Simulation summary

PBE+D3(BJ) predicts that VSSe (P-6m2, #187) has a volume of the conventional unit cell (Z = 2) of 106.3 Å³.
PET-OMat-S (machine-learned potential) predicts that MnNbO3 (R-3c, #167) has a unit-cell volume (hexagonal axes) of 364.0 Å³ and a number of atoms in the cell of 30.
r²SCAN gives InNb3O6 (P-421m, #113) a volume of the conventional unit cell (Z = 8) of 1078 Å³ and a volume per atom of 13.47 Å³.
r2SCAN+rVV10 predicts that In2Ge2O6F (Fd-3m, #227) has a cell volume V of 964.5 Å³ and a number of formula units Z of 8.
SevenNet-0 (machine-learned potential) gives ZrPt8 (I4/mmm, #139) a conventional cell volume (Z = 2) of 290.8 Å³ and a volume per atom of 16.15 Å³.
PBEsol predicts that TiCuGe2 (P4/nmm, #129) has a unit cell volume of 116.4 Å³ and a number of formula units Z of 2.
GFN1-xTB (tight binding) gives ordered Sn0.25Si0.75 (P-3m1, #164) a volume of the conventional unit cell of 193.0 Å³, a number of atoms in the cell of 8 and a volume per atom of 24.12 Å³.
r²SCAN gives Sr3ReO6 (I4/m, #87) a volume of the unit cell (20 atoms) of 293.3 Å³ and a volume per atom of 14.67 Å³.
PET-MAD-S 1.6 (machine-learned potential) gives MgZnTe2 (P-4m2, #115) a volume of the unit cell of 124.0 Å³ and a number of formula units Z of 1.
PET-OMat-S (machine-learned potential) gives Ta3W6NbNi2 (Immm, #71) a cell volume of 385.4 Å³, a number of formula units Z of 2 and a volume per atom of 16.06 Å³.
MACE-MPA-0 (machine-learned potential) predicts that ScInO3 (P-3m1) has a unit-cell volume (Z = 4) of 242.7 Å³.
MACE-MPA-0 (machine-learned potential) gives Cd4S3Se (Pmn21, #31) a unit-cell volume of 436.0 Å³ and a number of formula units Z of 2.